Q: What does DFT (r2SCAN) give for BeRu$_{2}$Nb (Fm-3m, cubic)?
A: The magnetic moment is 0.00 μB per formula unit.

Task: estimate the DFT (PBEsol) result for Al$_{4}$NiCo$_{3}$Mn$_{8}$ (P-43m, cubic) (remark: doubtful; another spin order may be lower).
Answer: net moment 7.98 μB/formula unit